Compound	Symmetry	Case	Method	Remark	Highest zone-center phonon [cm-1]
InAl3Sb3As	P3m1	-	MACE-MPA-0 (machine-learned potential)	without LO-TO splitting	311
Ba2Y2AsP	Imma	in the unit cell of Ba2Sc2AsP	DFT-PBEsol	without LO-TO splitting	256
CdTlSbTe	R3m	-	DFT-PBEsol	without LO-TO splitting	150
Hg4S2SeTe	I-42m	in the unit cell of Cd4S2SeTe	MACE-MPA-0 (machine-learned potential)	without LO-TO splitting	230
yttrium gallium oxide (YGaO3)	Pcca	-	r2SCAN+D3(BJ)-ATM	without LO-TO splitting	751
KBiZr2O6	P4mm	-	DFT-PBEsol	without LO-TO splitting	765
Sc2HfCu intermetallic	P4/mmm	uniaxially strained by +0.5% along [001]	DFT-r2SCAN	without LO-TO splitting	187
NaBa2AgBr6	R3	at 2 GPa	DFT-PBEsol	without LO-TO splitting	222